DFT results

formula  space group  functional  result
C6H4N2S4  P21/c, No. 14  r2SCAN+rVV10  cell volume V (Z = 2) 427.5 Å³
cubic perovskite BaRuO3  Pm-3m  DFT (PBE)  unit-cell volume (Z = 1) 65.80 Å³; volume per atom 13.16 Å³
Pd2PbGe  Pmn21, No. 31  PET-OMAD-S (machine-learned potential)  unit cell volume (8 atoms) 145.9 Å³
YAuSe2  C2/m  r2SCAN+rVV10  unit cell volume (Z = 2) 224.5 Å³